Formula	Space group	System	Theory	Remark	Result
RbIF	I4/mmm, No. 139	(101) slab, d_slab = 8.1 Å	PBEsol	-	surface electron affinity (EA) 2.69 eV
LaCrOS2	Pnma, No. 62	(100) slab, S-terminated, with Cr beneath, from the bulk band edges	HSE06	-	surface electron affinity (EA) 3.71 eV
Na3TaS4	I-42m, No. 121	(100) slab, d_slab = 15.4 Å	HSE06	-	surface electron affinity (EA) 3.30 eV
LaGaOSe2	Pca21, No. 29	(110) slab, LaSe-terminated, with Ga beneath, from the bulk band edges	r²SCAN	-	surface electron affinity (EA) 3.22 eV
AgGaTeSe	Cc, No. 9	(110) slab, Te-terminated, with Ga beneath, from the bulk band edges	HSE06	-	surface electron affinity (EA) 4.31 eV
Ni2Ge3O8	C2/m, No. 12	(100) slab, d_slab = 9.4 Å	LDA	-	surface electron affinity (EA) 5.22 eV
In4AsP3	Amm2	(010) surface, ending in In2AsP over In2P2, from the bulk band edges	HSE06	-	surface electron affinity (EA) 4.35 eV
VSiO3	C2/c	(010) surface, ending in VO2 over VSi2O2, from the bulk band edges	r2SCAN+U	-	surface electron affinity (EA) 1.52 eV
LiBr	-	(11-20)-oriented film, with a thickness of about 8 Å	PBEsol	-	electron affinity (EA) 2.17 eV
TlInF3	C2/m, No. 12	(110) slab, d_slab = 4.2 Å	vdW-DF3-opt1	-	surface electron affinity (EA) 3.55 eV
YCuO3	Pnma, No. 62	(100) slab, d_slab = 6.2 Å	PBEsol+U	-	surface electron affinity (EA) 5.55 eV
CsLiCu2Br4	I222, No. 23	(010) slab, d_slab = 12.5 Å	r²SCAN	-	surface electron affinity (EA) 2.59 eV
RbCdInCl6	P312	(11-20) surface, 10.0 Å film	LDA	-	surface electron affinity (EA) 4.41 eV
AgSiF5	C2/c	(110) surface, ending in 2 F over Si, from the bulk band edges	r²SCAN	-	surface electron affinity (EA) 4.02 eV
ScAl3N4	Cm	(11-1) surface, ending in Al2N2 over ScAlN2, from the bulk band edges	HSE06	-	surface electron affinity (EA) 2.02 eV
AgAlSeS	I212121, No. 24	(101) slab, Ag-terminated, with S beneath, from the bulk band edges	HSE06	-	surface electron affinity (EA) 3.71 eV
Er(OH)2Cl	P21/m, No. 11	(10-1) slab, terminated by Cl (out of OCl), with Er, O (out of OCl) and H beneath, from the bulk band edges	r2SCAN+rVV10	4f levels left out	surface electron affinity (EA) 3.64 eV
La11Y5O24	C2, No. 5	(001) slab, LaO2-terminated, with Y2O2, LaO2 and LaO2 beneath, from the bulk band edges	r²SCAN	-	surface electron affinity (EA) 1.18 eV
SrSbO2Cl	Cmcm	(100) surface, 11.3 Å film	r²SCAN	-	surface electron affinity (EA) 3.96 eV
ordered GeTe0.75Se0.25	P2/c, No. 13	(10-1) slab, Ge4Te3Se-terminated, with Ge4Te3Se beneath, from the bulk band edges	HSE06	-	surface electron affinity (EA) 3.63 eV
MgRh2SnO6	R3	(0001) surface, ending in Sn over 3 O, from the bulk band edges	r²SCAN	-	surface electron affinity (EA) 3.53 eV
In2Te2S	Imm2, No. 44	(110) slab, Te-terminated, with In beneath, from the bulk band edges	r2SCAN+rVV10	-	surface electron affinity (EA) 4.54 eV
TlAt	Fm-3m, No. 225	(001) slab, d_slab = 7.0 Å	HLE17	doubtful: the k-points may have missed a band edge, or a crossing of bands	surface electron affinity (EA) 3.09 eV
Ca2MnI6	-	2D slab	HISS	-	electron affinity (EA) 2.56 eV
RbNa2Bi	Fm-3m, No. 225	(110) slab, d_slab = 11.3 Å	r²SCAN	-	surface electron affinity (EA) 2.31 eV
stannite Cu2CdGeS4	-	(103) slab, Cu-terminated, with S beneath, from the bulk band edges	HSE06	-	surface electron affinity (EA) 4.20 eV
Sn2Si5	C2/m, No. 12	(001) slab, H-terminated 9.2 Å slab	r2SCAN+rVV10	-	surface electron affinity (EA) 3.95 eV
lanarkite-type Pb2MoO5	-	(001) slab, O-terminated, with Mo beneath, from the bulk band edges	r²SCAN	-	surface electron affinity (EA) 4.24 eV
ScPSe2S2	P-1	(011) surface, ending in Se over S, P and Sc, from the bulk band edges	r2SCAN+rVV10	-	surface electron affinity (EA) 4.94 eV
BaNi2V2O8	R-3, No. 148	(0001) slab, terminated by half a layer of Ba, with O beneath, from the bulk band edges	HSE06	-	surface electron affinity (EA) 1.65 eV
MgCuInTe3	Cm, No. 8	(010) slab, d_slab = 6.6 Å	r²SCAN	-	surface electron affinity (EA) 3.99 eV
Ag2HgSiSe2S2	C2	(001) surface, ending in half a plane of Hg over Se, from the bulk band edges	r²SCAN	-	surface electron affinity (EA) 4.72 eV